CoPt3Ni2 in C2/m / r2SCAN+rVV10 / unit cell volume 157.0 Å³ / number of formula units Z 2
ZrScPd4Zn6 in I4mm / HSE06 / unit-cell volume 379.8 Å³ / number of atoms in the cell 24
Ruddlesden-Popper Sr2TiO4 / MACE-MPA-0 (a learned potential that was trained on PBE), at its own relaxed structure and not DFT's / unit-cell volume 196.0 Å³ / number of atoms in the cell 14
GeSn2N4 in Pm / PET-OMat-S (machine-learned potential) / unit cell volume 214.7 Å³ / number of atoms in the cell 14